First-principles data

Q: What does r2SCAN give for Sc3InO [Cmcm]?
A: The reflectance at 450 nm is 45 %, the reflectance at 550 nm is 55 %, the reflectance at 633 nm is 55 % and the reflectance at 650 nm is 54 %.

Task: estimate the SevenNet-0 (machine-learned potential) result for YGaF6 [Fm-3m] (remark: without LO-TO splitting).
Answer: highest phonon wavenumber at q = 0 (without LO–TO splitting) 610 cm-1

Task: estimate the r2SCAN result for BaAg5Al2 [Immm].
Answer: electric field gradient Vzz at Ba 4.58 ×10²¹ V/m², Ba quadrupolar asymmetry parameter ηQ 0.93, absolute value of the nuclear quadrupole coupling constant of barium 26.1 MHz, max. NQR freq. (Ba) 14.9 MHz, electric field gradient Vzz at Al -1.99 ×10²¹ V/m² and Al quadrupolar asymmetry parameter ηQ 0.71

Q: What does r2SCAN give for LiCu7O4 [C2/m] (remark: doubtful)?
A: The reciprocal of the direction-averaged inverse hole effective mass is 0.527 m_e.

Q: What does r2SCAN give for V7Ir [I4/mmm]?
A: The 400–700 nm absorption cross section per volume of a sphere in water in the small-particle limit is 10 μm²/μm³ and the 700–1350 nm absorption cross section per volume of a sphere in water in the small-particle limit is 3.7 μm²/μm³.

Task: estimate the HSE06 result for Al on Ga's site next to As on N's site in wurtzite GaN [P63mc].
Answer: spin magnetic moment in the +1 charge state 1 Bohr magnetons and spin magnetic moment in the 0 charge state 0 Bohr magnetons

Q: What does r²SCAN+rVV10 give for C30H28N2NiS4 [P-1]?
A: The bulk modulus is 12 GPa.

Q: What does r²SCAN+rVV10 give for CuInGa4Te8 [P-42m]?
A: The E_hull is 11 meV atom⁻¹, the cohesive energy is 3.15 eV per atom, the ρ is 5.74 g/cm^3 and the formation energy with SOC is -0.359 eV per atom.

Q: What does r2SCAN give for Sc3MgHf [P21/m]?
A: The enthalpy of formation is 0.04 eV per atom.

When undoped SiC (2H, P63mc) is measured, the band gap is 3.3 eV (298 K, indirect, approximate).
Task: estimate the TPSSh result for Re substituting for Si in 2H-SiC [P63mc] (1 in 36).
Answer: calculated width of the largest electronic gap close to EF 0.896 eV, calculated energy of the lowest unoccupied state relative to the highest occupied state 0.000 eV, total spin moment ms of the cell 1 Bohr magnetons and maximum spin magnetic moment on a single atom 0.821 Bohr magnetons

Task: estimate the r²SCAN+rVV10 result for the (110) surface plane of antifluorite Rb2S [Fm-3m] (top layer a half layer of Rb2S, then Rb2S, from the bulk band edges).
Answer: CBM depth below vacuum 1.32 eV

Q: What does r2SCAN give for Na3Bi2InS6 [C2/m]?
A: The mean Na Bader volume is 9.5 Å³, the mean Bi Bader volume is 21.5 Å³, the mean In Bader volume is 15.4 Å³ and the mean S Bader volume is 31.5 Å³.

Q: What does r²SCAN with HSE06 band edges give for interstitial Li in monazite-type BiPO4 [P21/c] (in the growth that favours it most) (remark: further charges may be stable)?
A: The defect formation energy ΔHD,q (q = +1, EF = EV) is -2.42 eV and the defect formation energy ΔHD,q (q = 0, EF = EV) is 2.19 eV.

Task: estimate the r²SCAN+U+rVV10 result for RbCoFe2Br8 [P1].
Answer: μ_Co -2.62 Bohr magnetons

Q: What does r²SCAN+rVV10 give for Fm-3m Au(111) on top of R-3m Ba3V2O8(0001) (remark: this method failed a lab check: work of separation)?
A: The W_sep is 0.478 J m-2.

Task: estimate the r²SCAN + spin-orbit coupling result for Rh3InSnS2 [R-3m].
Answer: Eg (r2SCAN+SOC) 0.18 eV

Q: What does r²SCAN with HSE06 band edges give for Cl on O's site in SrV2O6 [C2/m] (site 4i at 0.32 0 0.85) (remark: further charges may be stable; The perfect crystal gains by a distortion that a defect or a carrier set off in another calculation, so it is probably unstable at 0 K, and these numbers are for the undistorted form)?
A: The unpaired-spin count for q = +1 is 0.00 and the unpaired-spin count for q = 0 is 1.

Q: What does MACE-MPA-0 (machine-learned potential) give for PbCu2O3 [Pmmn] (remark: doubtful: it relaxed to a cell whose proportions differ from the given one's by over 8%)?
A: The θD from elastic constants is 228.6 K.

Task: estimate the GFN1-xTB (tight binding) result for Pb6SSe5 [C2/m].
Answer: frequency of the highest optical mode at Γ in the computed cell 253.1 cm-1

Task: estimate the PBEsol+DMFT result for TiSi3C4 [R3m].
Answer: maximum long-time d-shell magnetic moment in the paramagnetic phase 0.000 Bohr magnetons and highest instantaneous on-site magnetic moment of the d electrons 1.466 Bohr magnetons

Task: estimate the r²SCAN + spin-orbit coupling result for VPt3 [Pmmn].
Answer: local orbital moment on V with [1 0 0.08] as the spin quantisation axis 0.069 Bohr magnetons and local orbital moment on V with [−0.09 0 1] as the spin quantisation axis 0.071 Bohr magnetons

Task: estimate the r2SCAN result for TiNiZn5 [P4/mmm] ((001) plane strained biaxially by +0.8%).
Answer: unit-cell parameter a 4.114 Å, length of lattice vector c 6.029 Å, ρ 7.053 g/cm^3, average nearest-neighbour interatomic distance 2.500 Å, shortest center-to-vertex distance in the Zn coordination polyhedron 2.425 Å and first-shell Zn bond distance (max.) 2.909 Å

Q: What does r2SCAN give for VFeNiRh [Pmmm]?
A: The nearest-neighbour bond length d(Fe–Ni) is 2.57 Å and the nearest-neighbour bond length d(V–Rh) is 2.57 Å.

Task: estimate the r²SCAN+rVV10 result for Ba4BiTe3 [Pm-3m].
Answer: average net Bader charge per Ba atom 1.37 e, average net Bader charge per Bi atom -1.25 e and average net Bader charge per Te atom -1.41 e